DFT results

NaLaHfO4 (P4/nmm)
functional: r²SCAN
conventional cell volume (14 atoms): 207.9 Å³
volume per atom: 14.85 Å³

ZrNbN2 (P-6m2)
functional: GGA-PBE
cell volume (4 atoms): 45.43 Å³

PbZn6In8Se20 (I-4)
functional: r²SCAN+rVV10
unit cell volume: 1860 Å³
number of atoms in the cell: 70

WMoS3Te (P3m1)
functional: PBE+D3(BJ)
volume of the unit cell: 113.1 Å³
number of formula units Z: 1
volume per atom: 18.85 Å³

YScCu6 (P4/mmm)
functional: revTPSS
volume of the conventional unit cell (Z = 1): 116.7 Å³

ScAlNb2Te6 (Pmn2_1)
functional: r²SCAN+rVV10
unit-cell volume (20 atoms): 545.8 Å³

Pt5Cu (Cmmm)
functional: PET-OMat-S (machine-learned potential)
volume of the conventional unit cell (Z = 2): 180.3 Å³

WSe3 (Pm-3m)
functional: vdW-DF-cx
unit cell volume (4 atoms): 118.4 Å³

TiTaNb2N4 (P4/mmm)
functional: PET-OMat-S (machine-learned potential)
unit cell volume (8 atoms): 85.46 Å³

ZrMo2SiC4 (P3m1)
functional: PET-OMat-S (machine-learned potential)
volume of the conventional unit cell (8 atoms): 104.1 Å³

Heusler YCu2In (Fm-3m)
functional: HSE12s
unit-cell volume: 294.8 Å³
number of formula units Z: 4

Sr2TeF2 (P-3m1)
functional: r²SCAN+rVV10
cell volume V (5 atoms): 120.6 Å³
volume per atom: 24.13 Å³

PdV2Br4Cl2 (C2/m)
functional: r²SCAN+U+rVV10
unit cell volume (18 atoms): 439.4 Å³
volume per atom: 24.41 Å³

AlBP2 (P-4m2)
functional: GGA-PBEsol
conventional cell volume: 62.97 Å³
number of formula units Z: 1

Sr2PtBr (P2_1/m)
functional: r²SCAN+rVV10
conventional cell volume: 236.7 Å³
number of formula units Z: 2

AgBaN (I4/mmm)
functional: r²SCAN+rVV10
unit cell volume: 545.5 Å³
number of atoms in the cell: 24

Sr2CuO4 (I4/mmm)
functional: HSE
unit cell volume: 181.5 Å³
number of atoms in the cell: 14

Lu2Te3 (Fddd)
functional: r²SCAN
unit cell volume: 2664 Å³
number of formula units Z: 16

Co3B2 (P4/mbm)
functional: r²SCAN
unit-cell volume: 83.30 Å³
number of formula units Z: 2
volume per atom: 8.330 Å³

HfSiO4 (Cmmm)
functional: GGA-PBE
unit cell volume: 125.4 Å³
number of formula units Z: 2

WTiO4 (Cmmm)
functional: GGA-PBE
unit cell volume (12 atoms): 133.1 Å³

NbFe2As12 (C2/c)
functional: GGA-PBE
cell volume V: 1112 Å³
number of formula units Z: 4

BaRh3Zn2 (P6/mmm)
functional: vdW-DF-C09
volume of the conventional unit cell (Z = 1): 106.7 Å³

GaAlSe3 (C2/m)
functional: GGA-PBE
unit cell volume: 461.4 Å³
number of atoms in the cell: 20

PtAlNbO6 (P2_1)
functional: r²SCAN
unit cell volume (Z = 2): 189.4 Å³
volume per atom: 10.52 Å³

Al2HfO5 (C2/c)
functional: SevenNet-0 (machine-learned potential)
unit cell volume (32 atoms): 332.6 Å³

rock-salt InAs (Fm-3m)
functional: r²SCAN
unit cell volume (Z = 4): 183.9 Å³
volume per atom: 22.98 Å³

cubic SrSnO3 (Pm-3m)
functional: r²SCAN
volume of the conventional unit cell (5 atoms): 67.00 Å³

ZrNb2CrFe4 (R3m)
functional: r²SCAN
unit-cell volume (hexagonal axes, Z = 9): 1039 Å³

InGa3Sb4 (R3m)
functional: r²SCAN
volume of the conventional unit cell (hexagonal axes): 730.0 Å³
number of formula units Z: 3
volume per atom: 30.42 Å³

Sn2N3O10 (Cm)
functional: GGA-PBEsol
unit cell volume: 420.5 Å³
number of atoms in the cell: 30
volume per atom: 14.02 Å³

CsInZnSe2 (Cmme)
functional: r²SCAN
cell volume (20 atoms): 680.1 Å³